Computed values

When Sb0.16Te0.69Se0.15 glass is calculated with r2SCAN+rVV10 (remark: a learned potential made the glass), the phonon entropy S_ph (T = 300 K) is 6.07 k_B per atom and the ZPE is 17.1 meV atom⁻¹.
We ran r²SCAN on Fe0.52Co0.34B0.14 glass (remark: a learned potential made the glass) and found that its phonon entropy S_ph (T = 300 K) is 3.22 k_B per atom and its ZPE is 44.4 meV atom⁻¹.
We ran r2SCAN+rVV10 on Si-H-N glass (27 at.% H and 9 at.% N, balance Si, mass density 2.388 g cm⁻³) (remark: a learned potential made the glass) and found that its phonon entropy S_ph (T = 300 K) is 1.82 k_B per atom and its ZPE is 110 meV atom⁻¹.
When Ta0.78Hf0.17Si0.05O2.39 glass is calculated with r2SCAN+rVV10 (remark: a learned potential made the glass), the phonon entropy S_ph (T = 300 K) is 2.38 k_B per atom and the ZPE is 73.1 meV atom⁻¹.
When Co0.77P0.23 glass is calculated with r²SCAN (remark: a learned potential made the glass), the phonon entropy S_ph (T = 300 K) is 3.32 k_B per atom and the ZPE is 41.6 meV atom⁻¹.
We ran r2SCAN+rVV10 on B–C glass (40 at.% B and 60 at.% C, mass density 2.356 g cm⁻³) (remark: a learned potential made the glass) and found that its phonon entropy S_ph (T = 300 K) is 0.789 k_B per atom and its ZPE is 140 meV atom⁻¹.
We ran r²SCAN on Ca0.55Mg0.45 glass (remark: a learned potential made the glass) and found that its phonon entropy S_ph (T = 300 K) is 4.65 k_B per atom and its ZPE is 25.1 meV atom⁻¹.
We ran r2SCAN+rVV10 on Si0.33Se0.67 glass (remark: a learned potential made the glass) and found that its phonon entropy S_ph (T = 300 K) is 4.16 k_B per atom and its ZPE is 39.8 meV atom⁻¹.
We ran r2SCAN+rVV10 on Ge0.39As0.22Te0.39 glass (remark: a learned potential made the glass) and found that its phonon entropy S_ph (T = 300 K) is 5.16 k_B per atom and its ZPE is 23.7 meV atom⁻¹.
We ran r2SCAN+rVV10 on glassy In0.66Zn0.16Ga0.11Sn0.07O1.46 (remark: a learned potential made the glass) and found that its phonon entropy S_ph (T = 300 K) is 2.66 k_B per atom and its ZPE is 61.2 meV atom⁻¹.
When HfAlOxNy glass (Hf:Al = 85:15, O:N = 87:13) is calculated with r2SCAN+rVV10 (remark: a learned potential made the glass), the phonon entropy S_ph (T = 300 K) is 2.37 k_B per atom and the ZPE is 70.6 meV atom⁻¹.
We ran r²SCAN on Co0.74Zr0.19Mo0.07 glass (remark: a learned potential made the glass) and found that its phonon entropy S_ph (T = 300 K) is 3.88 k_B per atom and its ZPE is 32.7 meV atom⁻¹.
We ran r²SCAN on Co0.58Si0.18B0.24 glass (remark: a learned potential made the glass) and found that its phonon entropy S_ph (T = 300 K) is 2.62 k_B per atom and its ZPE is 56.9 meV atom⁻¹.
When Ge0.13As0.38Se0.49 glass is calculated with r2SCAN+rVV10 (remark: a learned potential made the glass), the phonon entropy S_ph (T = 300 K) is 4.83 k_B per atom and the ZPE is 27.7 meV atom⁻¹.
We ran r²SCAN on Fe0.78Mo0.09B0.13 glass (remark: a learned potential made the glass) and found that its phonon entropy S_ph (T = 300 K) is 3.26 k_B per atom and its ZPE is 43.4 meV atom⁻¹.
We ran r2SCAN+rVV10 on glassy Al0.4Ta0.37Zr0.18Si0.05O1.98 (remark: a learned potential made the glass) and found that its phonon entropy S_ph (T = 300 K) is 2.07 k_B per atom and its ZPE is 79.6 meV atom⁻¹.
When AlHfOxNy glass (Al:Hf = 56:44, O:N = 50:50) is calculated with r2SCAN+rVV10 (remark: a learned potential made the glass), the phonon entropy S_ph (T = 300 K) is 2.00 k_B per atom and the ZPE is 80.8 meV atom⁻¹.
We ran r2SCAN+rVV10 on Sb0.22Te0.59Se0.19 glass (remark: a learned potential made the glass) and found that its phonon entropy S_ph (T = 300 K) is 6.00 k_B per atom and its ZPE is 17.6 meV atom⁻¹.
We ran r2SCAN+rVV10 on HfSiOxNy glass (Hf:Si = 57:43, O:N = 88:12) (remark: a learned potential made the glass) and found that its phonon entropy S_ph (T = 300 K) is 2.09 k_B per atom and its ZPE is 83.8 meV atom⁻¹.
When amorphous Fe58B24Co18 is calculated with r²SCAN (remark: a learned potential made the glass), the phonon entropy S_ph (T = 300 K) is 2.84 k_B per atom and the ZPE is 51.8 meV atom⁻¹.
When HfSiOxNy glass (Hf:Si = 71:29, O:N = 57:43) is calculated with r2SCAN+rVV10 (remark: a learned potential made the glass), the phonon entropy S_ph (T = 300 K) is 2.19 k_B per atom and the ZPE is 79.2 meV atom⁻¹.
When Sn0.08As0.5Sb0.12Te0.3 glass is calculated with r2SCAN+rVV10 (remark: a learned potential made the glass), the phonon entropy S_ph (T = 300 K) is 5.36 k_B per atom and the ZPE is 22.2 meV atom⁻¹.
We ran r2SCAN+rVV10 on Zr0.5Bi0.28Ti0.22O1.86 glass (remark: a learned potential made the glass) and found that its phonon entropy S_ph (T = 300 K) is 2.53 k_B per atom and its ZPE is 64.7 meV atom⁻¹.
When Fe0.54Co0.28Hf0.18 glass is calculated with r²SCAN (remark: a learned potential made the glass), the phonon entropy S_ph (T = 300 K) is 3.88 k_B per atom and the ZPE is 33.3 meV atom⁻¹.